{"formula": "Cs2PbSi", "sg": "Ibca", "xc": "HSE", "calculated minimum vertical gap between the valence and conduction bands [eV]": 1.17, "calculated band gap including spin-orbit coupling [eV]": 1.07, "mass density [g/cc]": 4.73, "energy above the convex hull of competing phases [meV/atom]": 77}
{"formula": "MgSe2O5", "sg": "Pbcn", "xc": "HSE", "calculated minimum vertical gap between the valence and conduction bands [eV]": 4.40, "calculated band gap including spin-orbit coupling [eV]": 4.39}
{"formula": "LaCuTe2", "sg": "P21/c", "xc": "HSE", "calculated minimum vertical gap between the valence and conduction bands [eV]": 0.66, "calculated band gap including spin-orbit coupling [eV]": 0.21, "calculated lowest direct energy gap with spin–orbit effects [eV]": 0.64}
{"formula": "SrPb2Se3", "sg": "Immm", "xc": "HSE", "calculated minimum vertical gap between the valence and conduction bands [eV]": 1.91, "calculated band gap including spin-orbit coupling [eV]": 1.11, "calculated lowest direct energy gap with spin–orbit effects [eV]": 1.11}
{"formula": "RbKAgCl3", "sg": "P2_1/m", "xc": "HSE", "calculated minimum vertical gap between the valence and conduction bands [eV]": 4.11, "calculated band gap including spin-orbit coupling [eV]": 4.07}
{"formula": "K2PbNb2O7", "sg": "I4/mmm", "xc": "HSE", "calculated minimum vertical gap between the valence and conduction bands [eV]": 3.61, "calculated band gap including spin-orbit coupling [eV]": 2.65, "calculated lowest direct energy gap with spin–orbit effects [eV]": 3.60}
{"formula": "MgB2C2", "sg": "Pnnm", "xc": "HSE", "calculated minimum vertical gap between the valence and conduction bands [eV]": 2.62}
{"formula": "low-temperature GeS2", "sg": "Fdd2", "xc": "HSE", "calculated minimum vertical gap between the valence and conduction bands [eV]": 3.61, "calculated band gap including spin-orbit coupling [eV]": 3.53, "expt.": "GeS2 (phase not stated): band gap = 3.4 eV"}
{"formula": "CaBr2·2H2O", "sg": "C2/m", "xc": "HSE", "calculated minimum vertical gap between the valence and conduction bands [eV]": 5.93, "calculated band gap including spin-orbit coupling [eV]": 5.85}
{"formula": "Na2Pd(NO3)4", "sg": "P2_1/c", "xc": "HSE", "calculated minimum vertical gap between the valence and conduction bands [eV]": 3.93, "calculated band gap including spin-orbit coupling [eV]": 3.91}
{"formula": "Zn3(AsO4)2", "sg": "P21/c", "xc": "HSE", "calculated minimum vertical gap between the valence and conduction bands [eV]": 4.54}
{"formula": "C5H11NO5S", "sg": "P-1", "xc": "HSE", "calculated minimum vertical gap between the valence and conduction bands [eV]": 7.07, "calculated band gap including spin-orbit coupling [eV]": 6.94}